SnHgS2 (P-6m2) by rev-vdW-DF2 => cell volume V 243.9 Å³, number of atoms in the cell 8
InCr4 (I4/m) by DFT (LDA) (remark: not the ground state; doubtful) => volume of the unit cell 124.5 Å³, number of atoms in the cell 10
Co6Rh3CuRu4 (Pm) by SevenNet-l3i5 (machine-learned potential) => conventional cell volume (Z = 1) 177.9 Å³
Pb2PtLa (P4/nmm) by DFT-PBEsol => cell volume (8 atoms) 209.7 Å³
NbZrTi2O8 (Imm2) by SevenNet-0 (machine-learned potential) => unit cell volume 282.7 Å³, number of atoms in the cell 24
Ta3WS3Se5 (Pm) by PBE+D3(BJ) => unit cell volume (12 atoms) 241.7 Å³
SrLaCuS3 (Pnma) by DFT-HSE06 => unit cell volume 538.1 Å³, number of formula units Z 4
ZrWS4 (P-6m2) by GFN1-xTB (tight binding) (remark: doubtful: it relaxed to a cell whose proportions differ from the given one's by over 8%) => unit-cell volume 114.2 Å³, number of atoms in the cell 6, volume per atom 19.04 Å³
VSe2I2 (C2/m) by r²SCAN+rVV10 => unit-cell volume 588.0 Å³, number of formula units Z 4
beta-USi2 (P6/mmm) by DFT-HSE06 (remark: doubtful) => unit cell volume 54.96 Å³, number of formula units Z 1, volume per atom 18.32 Å³
MnGe2 (I4/mcm) by DFT-r2SCAN => unit cell volume 182.6 Å³, number of atoms in the cell 12
Re4WC3 (P63/mmc) by DFT-r2SCAN => cell volume V (Z = 2) 180.2 Å³